## MnNi6Ga (P4/mmm), -2.4% uniaxial strain along [001], other dimensions held
DFT (PBEsol) results
mean distance to the closest neighbouring atom: 2.448 angstrom
minimum distance from Ni to its nearest neighbors: 2.444 angstrom
longest center-to-vertex distance in the Ni coordination polyhedron: 2.493 angstrom

## LuCoNiAs2 (P4/nmm, tetragonal), using the LaCoNiAs2 cell parameters
r2SCAN meta-GGA results
mean distance to the closest neighbouring atom: 2.539 angstrom
mean bond length between the Lu site and its 18 nearest neighbours: 3.223 angstrom

## MgPbMn2Te4 (R3m, rhombohedral), using the MgHgMn2Te4 cell parameters
HSE06 hybrid DFT results
mean distance to the closest neighbouring atom: 2.763 angstrom
mean bond length between the Pb site and its 4 nearest neighbours: 3.058 angstrom

## MgGeO3 (P4mm), on the lattice of MgTiO3
r²SCAN+D3(BJ) results
mean distance to the closest neighbouring atom: 1.882 angstrom
mean bond length between the Ge site and its 5 nearest neighbours: 1.899 angstrom

## BaRh2GeP (I4mm, tetragonal), (100) face, 6.0 Å thick film
r2SCAN meta-GGA results
mean distance to the closest neighbouring atom: 2.490 angstrom
z_max − z_min of the slab's atomic positions: 5.452 angstrom
minimum interatomic distance: 2.234 angstrom

## CoPd2 (I4/mmm, tetragonal), (001) face, 22.2 Å thick film
r2SCAN meta-GGA results
mean distance to the closest neighbouring atom: 2.611 angstrom
z_max − z_min of the slab's atomic positions: 20.50 angstrom
minimum interatomic distance: 2.591 angstrom

## V4AuAsN2 (P-6m2, hexagonal), (11-20) face, 4.5 Å thick film
r2SCAN meta-GGA results
mean distance to the closest neighbouring atom: 2.073 angstrom
z_max − z_min of the slab's atomic positions: 3.855 angstrom
minimum interatomic distance: 1.864 angstrom

## Y6CuSe3S2 (C2/m, monoclinic), (010) face, 11.9 Å thick film
r2SCAN meta-GGA results
mean distance to the closest neighbouring atom: 2.746 angstrom
z_max − z_min of the slab's atomic positions: 10.30 angstrom
minimum interatomic distance: 2.603 angstrom

## KAu2P2 (I4/mmm, tetragonal), using the KRh2P2 cell parameters
r2SCAN meta-GGA results
mean distance to the closest neighbouring atom: 2.655 angstrom
mean bond length between the Au site and its 4 nearest neighbours: 2.509 angstrom

## InGaAl8As4Bi6 (Pm), on the lattice of InGaAl8As4Sb6
r2SCAN meta-GGA results
mean distance to the closest neighbouring atom: 2.541 angstrom
mean bond length between the Bi site and its 4 nearest neighbours: 2.677 angstrom

## C24H20Si (P-421c, tetragonal), (110) biaxial strain, ε∥ = +1%, ε⊥ = 0
HSE06+D3 results
mean distance to the closest neighbouring atom: 1.129 angstrom
minimum distance from H to its nearest neighbors: 1.082 angstrom
longest center-to-vertex distance in the H coordination polyhedron: 1.085 angstrom

## ZnAg6Al (P-6m2), on the lattice of MgAg6Al
r2SCAN meta-GGA results
mean distance to the closest neighbouring atom: 2.856 angstrom
mean bond length between the Zn site and its 12 nearest neighbours: 2.880 angstrom

## BaCa2Mg, (110) film, about 12 Å thick (on the ordered crystal's own axes), with Sr for the outermost Ca
DFT (PBEsol) results
mean distance to the closest neighbouring atom: 3.523 angstrom
separation of the outermost nuclei along the surface normal: 9.199 angstrom
nearest-neighbor distance between a substituted site and the rest of the film: 3.388 angstrom

## anti-K2NiF4-type Ca4Bi2O, (100) biaxial strain, ε∥ = +4.5%, ε⊥ = 0
HSE06 hybrid DFT results
mean distance to the closest neighbouring atom: 2.801 angstrom
minimum distance from Ca to its nearest neighbors: 2.372 angstrom
longest center-to-vertex distance in the Ca coordination polyhedron: 2.816 angstrom

## TiW2AgAl5 (Fmm2, orthorhombic), (010) face, 20.2 Å thick film
DFT (PBEsol) results
mean distance to the closest neighbouring atom: 2.619 angstrom
z_max − z_min of the slab's atomic positions: 18.32 angstrom
minimum interatomic distance: 2.534 angstrom

## Fe3SnGe (R-3m, rhombohedral), 120° spin structure
DFT (PBEsol) results
mean distance to the closest neighbouring atom: 2.508 angstrom

## SrRhNiSb2 (P4/nmm), (100) surface, 4.5 Å film
r2SCAN meta-GGA results
mean distance to the closest neighbouring atom: 2.650 angstrom
z_max − z_min of the slab's atomic positions: 2.736 angstrom
minimum interatomic distance: 2.533 angstrom

## ScZrGa4 (Imm2, orthorhombic), (010) face, 9.8 Å thick film
r2SCAN meta-GGA results
mean distance to the closest neighbouring atom: 2.598 angstrom
z_max − z_min of the slab's atomic positions: 9.251 angstrom
minimum interatomic distance: 2.465 angstrom

## Ti4InPbN2 (P-6m2, hexagonal), (0001) biaxial strain, ε∥ = -3.6%, ε⊥ = 0
r2SCAN meta-GGA results
mean distance to the closest neighbouring atom: 2.286 angstrom
minimum distance from N to its nearest neighbors: 2.071 angstrom
longest center-to-vertex distance in the N coordination polyhedron: 2.091 angstrom

## LaZnAsN (P63mc, hexagonal), (11-20) face, 4.0 Å thick film
r2SCAN meta-GGA results
mean distance to the closest neighbouring atom: 2.082 angstrom
z_max − z_min of the slab's atomic positions: 2.450 angstrom
minimum interatomic distance: 1.885 angstrom

## Sc2NbB6 (P6/mmm, hexagonal), shear strain of +3.6% between the [11-20] and [1-100] directions
r2SCAN meta-GGA results
mean distance to the closest neighbouring atom: 2.001 angstrom
minimum distance from B to its nearest neighbors: 1.758 angstrom
longest center-to-vertex distance in the B coordination polyhedron: 1.865 angstrom

## SmPt2Ge2 (P4/nmm, tetragonal), (100) face, 4.3 Å thick film
DFT (PBEsol) results
mean distance to the closest neighbouring atom: 2.563 angstrom
z_max − z_min of the slab's atomic positions: 2.810 angstrom
minimum interatomic distance: 2.455 angstrom

## ErZrCo2 (Fm-3m, cubic), (110) biaxial strain, ε∥ = +3%, ε⊥ = 0
DFT (PBEsol) results
mean distance to the closest neighbouring atom: 2.784 angstrom
minimum distance from Co to its nearest neighbors: 2.780 angstrom
longest center-to-vertex distance in the Co coordination polyhedron: 2.853 angstrom

## CaLa2TiO6 (R3, rhombohedral), using the CaLa2HfO6 cell parameters
DFT (PBEsol) results
mean distance to the closest neighbouring atom: 2.114 angstrom
mean bond length between the Ti site and its 6 nearest neighbours: 2.016 angstrom

## C6Br4O6Ru2 (C2/m), +2.4% shear strain between [100] and [010]
HSE06+D3 results
mean distance to the closest neighbouring atom: 1.536 angstrom
minimum distance from O to its nearest neighbors: 1.136 angstrom
longest center-to-vertex distance in the O coordination polyhedron: 1.138 angstrom

## D019 Ti3Sn, (10-11) face, 10.3 Å thick film
r2SCAN meta-GGA results
mean distance to the closest neighbouring atom: 2.762 angstrom
z_max − z_min of the slab's atomic positions: 9.350 angstrom
minimum interatomic distance: 2.601 angstrom

## TiPt2S2Se4 (P3m1), on the lattice of ZrPt2S2Se4
r²SCAN+D3(BJ) results
mean distance to the closest neighbouring atom: 2.491 angstrom
mean bond length between the Ti site and its 6 nearest neighbours: 2.539 angstrom

## Cu2Bi2O2SSe (P4mm, tetragonal), +2.4% uniaxial deformation along [001], cell otherwise fixed
r²SCAN+D3(BJ) results
mean distance to the closest neighbouring atom: 2.356 angstrom
minimum distance from S to its nearest neighbors: 2.353 angstrom
longest center-to-vertex distance in the S coordination polyhedron: 2.353 angstrom

## NaMgAs (F-43m, cubic), using the NaMgSb cell parameters
r2SCAN meta-GGA results
mean distance to the closest neighbouring atom: 3.003 angstrom
mean bond length between the As site and its 8 nearest neighbours: 3.003 angstrom

## ordered Fe3Al0.5Ga0.5Si2 (I4/mmm, tetragonal), +3% uniaxial deformation along [001], cell otherwise fixed
r2SCAN meta-GGA results
mean distance to the closest neighbouring atom: 2.382 angstrom
minimum distance from Ga to its nearest neighbors: 2.508 angstrom
longest center-to-vertex distance in the Ga coordination polyhedron: 2.894 angstrom

## Mg3Y3Au2Ga (P-62m, hexagonal), (10-10) face, 6.6 Å thick film
r2SCAN meta-GGA results
mean distance to the closest neighbouring atom: 2.842 angstrom
z_max − z_min of the slab's atomic positions: 5.011 angstrom
minimum interatomic distance: 2.736 angstrom

## LaZnAl (C2/m, monoclinic), (110) face, 3.9 Å thick film
r2SCAN meta-GGA results
mean distance to the closest neighbouring atom: 2.712 angstrom
z_max − z_min of the slab's atomic positions: 2.488 angstrom
minimum interatomic distance: 2.479 angstrom